DFT results

* TiNb3N4 in Pm-3m, cubic: DFT-r2SCAN cell volume 83.68 Å³, number of formula units Z 1, volume per atom 10.46 Å³
* Ba2SrHf3O9 in P-3m1, trigonal: SevenNet-l3i5 (machine-learned potential) unit cell volume (Z = 1) 219.5 Å³, volume per atom 14.63 Å³
* Lu2SiO5 (lutetium orthosilicate) in I4_1/amd, tetragonal: DFT-r2SCAN cell volume V (Z = 4) 444.2 Å³, volume per atom 13.88 Å³
* Sr23CaSn4O32 in Cmmm, orthorhombic: r2SCANh unit cell volume 2054 Å³, number of formula units Z 2
* C15 ZrMo2: DFT (LDA) unit cell volume (24 atoms) 419.5 Å³
* β-stannous sulfide in Cmcm, orthorhombic: HSE06+D3 unit-cell volume 180.7 Å³, number of atoms in the cell 8
* Sn3SeTeS in C2: DFT-r2SCAN (remark: doubtful: the cells may differ in a second way, such as a distortion that only some of them made, so their differences needn't come from the stated change) conventional cell volume 344.2 Å³, number of formula units Z 2
* Zr2TiO6 in P42/mnm: rigid-ion Morse (force field) unit cell volume (18 atoms) 215.7 Å³